Simulation summary

formula & space group & case & method & remark & result \\
\hline
IrAsS4 & No. 12 & electron carriers & HSE06+SOC & - & (PF/τ)_max (300 K, abs(S) ≥ 100 μV/K) 2.9 ×10¹⁰ W/(m K² s); (PF/τ)_max (600 K, abs(S) ≥ 100 μV/K) 7.9 ×10¹⁰ W/(m K² s); (PF/τ)_max (900 K, abs(S) ≥ 100 μV/K) 26 ×10¹⁰ W/(m K² s) \\
CaO4 & No. 139 & point defect He_i & r2SCAN & in a cell of 20 atoms & binding energy of an extra helium atom to the host lattice -0.34 eV; ΔV_rel(He_i) 1.9 Å^3 \\